DFT results

Formula; Space group; Case; Functional; Remark; Surface formation energy [J m-2]
Ga3Ni5 (0 1 0); Cmmm; treated as non-magnetic; r2SCAN; -; 1.88
Mn3Mo3C (3 1 1); Fd-3m; -; r2SCAN; -; 2.74
Rh5Sc6Ge (0 0 1); Immm; 20.5 Å thick film; r2SCAN+rVV10; -; 1.89
Hf4SnC2Se; P-6m2; (11-20) surface, 8.4 Å film; HSE06; doubtful: it includes the strain energy of another functional's geometry; 2.17
BeIr2Fe (1 1 0); Fm-3m; -; r2SCAN; -; 2.72
GeSb2 (10-11); P-3m1; -; r2SCAN+rVV10; -; 0.59
ZrMnIr; Imma; (100) surface; r2SCAN; -; 2.24
In2AgAsSe2 (5 1 -2); Cm; -; r2SCAN+rVV10; -; 0.56
Cs2SeCl6 (1 1 0); Fm-3m; 10.9 Å thick film; HSE06; -; 0.09
IrRuLa4 (1 0 0); Cmmm; 9.4 Å thick film; r2SCAN; -; 0.71
SrCu4As3; P4/mmm; (101) surface; r2SCAN; -; 0.65
inverse spinel Al2NiO4 (0 0 1); Imma; -; r2SCAN+U; -; 1.71
Zn2AuLa8 (1 1 0); C2/m; 10.0 Å thick film; r2SCAN; -; 0.87
Nb2Ti2C3 (2 0 1); C2/m; -; r2SCAN; -; 2.66
B2 AlCo (2 1 0); -; -; r2SCAN; -; 2.67
TiMnO3-I (10-14); -; -; r2SCAN; -; 0.95